DFT results

InSb3O6 [#4] | r2SCAN+rVV10 | total magnetic moment per formula unit 0.00 μB
Sr2Mn2SbAs3 [#31] | r2SCAN+rVV10 | total spin moment 0.00 μB per formula unit